First-principles data

1. tetragonal Al2BaTe4(101) surface (P4/nbm), film 10.5 angstroms in thickness: WC (remark: doubtful: the cells may differ in a second way, such as a distortion that only some of them made, so their differences needn't come from the stated change) surface electron affinity 3.29 eV
2. cubic AlIn3Sb4(210) surface (P-43m), outermost layer Sb, subsurface InAl, from the bulk band edges: r2SCAN+rVV10 surface electron affinity 3.92 eV
3. tetragonal Sr3SiO5 (tristrontium silicate) (I4/mcm), (112) face, outermost layer a half-occupied layer of Sr, subsurface O, from the bulk band edges: r²SCAN surface electron affinity -2.01 eV
4. TiSnO4 (Cmmm), (010) surface, ending in O over TiSnO2, from the bulk band edges: HSE06 surface electron affinity 4.93 eV
5. orthorhombic MgNb2O6 (magnesium niobate) (Pbcn), (010) face, outermost layer 6 O, subsurface Mg, from the bulk band edges: HSE06 surface electron affinity 3.34 eV
6. rhombohedral barium titanium oxide(11-20) surface, outermost layer a half-occupied layer of O, subsurface BaTiO, from the bulk band edges: r²SCAN surface electron affinity 3.36 eV; vs observed: BaTiO3 (phase not stated): surface electron affinity 3.82 eV (conduction band minimum relative to vacuum)
7. beta-lutetium pyrosilicate(110) surface, outermost layer 2 O, subsurface Lu, from the bulk band edges: HSE06 surface electron affinity 1.67 eV
8. cubic WO3 (tungstic oxide) (Pm-3m), (100) face, outermost layer a half-occupied layer of O, subsurface WO2, from the bulk band edges: HSE06 surface electron affinity 6.32 eV; vs observed: WO3 (P21/c): surface electron affinity 6.4 eV